| Crystal | Space group | Theory | Remark | Result |
|---|---|---|---|---|
| BeP2O6 | C2/c | r2SCAN+rVV10 | - | unit cell volume 1954 Å³; number of atoms in the cell 144 |
| LuScV2O8 | I-4m2 | DFT (r2SCAN) | - | unit cell volume 293.7 Å³; number of formula units Z 2 |
| MoPd4 | R-3m | hybrid DFT (HSE06) | - | unit cell volume (hexagonal axes) 223.6 Å³; number of atoms in the cell 15 |
| MnRuNiAl | F-43m | r2SCAN+rVV10 | - | unit cell volume 201.1 Å³; number of atoms in the cell 16 |
| CaIrO3 | Cmcm | DFT (r2SCAN) | - | unit cell volume 226.0 Å³; number of atoms in the cell 20; volume per atom 11.30 Å³ |
| Mg4CdS5 | R3m | DFT (r2SCAN) | - | unit cell volume (hexagonal axes) 694.5 Å³; number of formula units Z 3 |
| KMnNpO6 | P312 | r2SCAN+U | - | unit cell volume 140.8 Å³; number of atoms in the cell 9 |
| Ge2Si | Imm2 | GFN1-xTB (tight binding) | - | unit cell volume (12 atoms) 282.4 Å³ |
| B33 HfNi | Cmcm | PET-OMAD-S (machine-learned potential) | - | unit cell volume (8 atoms) 126.0 Å³; volume per atom 15.75 Å³ |
| VPt2Si3 | Pmc21 | MACE-MPA-0 (machine-learned potential) | - | unit cell volume (Z = 2) 173.7 Å³ |
| Ba6MgIn5 | Cmmm | DFT (r2SCAN) | - | unit cell volume 946.8 Å³; number of atoms in the cell 24 |
| TeOH2 | Pca21 | rVV10 | - | unit cell volume (Z = 4) 215.0 Å³ |
| Ca2CoFe2N3 | Cc | DFT (r2SCAN) | - | unit cell volume (32 atoms) 433.3 Å³ |
| LaMnC | P42/nnm | r2SCAN+rVV10 | - | unit cell volume (12 atoms) 228.0 Å³ |
| Ba2CaB2O6 | R-3m | AM05 | - | unit cell volume (hexagonal axes, Z = 3) 453.7 Å³; volume per atom 13.75 Å³ |
| CsLaS2 | R3m | HISS | - | unit cell volume (hexagonal axes, Z = 3) 391.2 Å³ |
| GeBiSbSe4 | I-4m2 | WC | - | unit cell volume (14 atoms) 369.6 Å³ |
| TiNi14Cu | P4/mmm | DFT (r2SCAN) | - | unit cell volume 173.0 Å³; number of formula units Z 1 |
| Zn2Al3Sb3Se2 | Imm2 | r2SCAN+rVV10 | - | unit cell volume 528.0 Å³; number of formula units Z 2 |
| WOF4 | P-1 | r2SCAN+rVV10 | - | unit cell volume (Z = 4) 324.0 Å³; volume per atom 13.50 Å³ |
| Ti2InN | R3m | MACE-MPA-0 (machine-learned potential) | - | unit cell volume (hexagonal axes, 12 atoms) 175.5 Å³; volume per atom 14.63 Å³ |
| Tl2Cd3Te4 | Pnma | r2SCAN+rVV10 | - | unit cell volume 1201 Å³; number of formula units Z 4 |
| AuCuSb | Pmm2 | PET-OMAD-S (machine-learned potential) | - | unit cell volume 108.9 Å³; number of formula units Z 2 |
| MnPS3 | C2/m | revTPSS | it relaxed far from the starting structure | unit cell volume (20 atoms) 509.6 Å³ |
| AlN | F-43m | PET-OMAD-S (machine-learned potential) | - | unit cell volume 83.97 Å³; number of atoms in the cell 8 |
| TaO2I | Cmcm | r2SCAN+D4 | - | unit cell volume (16 atoms) 309.0 Å³; volume per atom 19.31 Å³ |
| SnGe2Te3 | Cm | DFT (PBE) | - | unit cell volume 360.1 Å³; number of atoms in the cell 12 |
| Zr8TiNbZn2Sb4 | I-42m | r2SCAN+rVV10 | - | unit cell volume 653.1 Å³; number of atoms in the cell 32; volume per atom 20.41 Å³ |
| Pb2HfRuO6 | I4/m | DFT (PBEsol) | - | unit cell volume (20 atoms) 257.1 Å³ |
| CuSnBi | P63mc | r2SCAN-L | - | unit cell volume 152.0 Å³; number of atoms in the cell 6; volume per atom 25.33 Å³ |
| GeO | P4/nmm | DFT (LDA) | - | unit cell volume (4 atoms) 52.12 Å³ |
| TaNb3 | Fm-3m | DFT (r2SCAN) | - | unit cell volume 292.0 Å³; number of formula units Z 4 |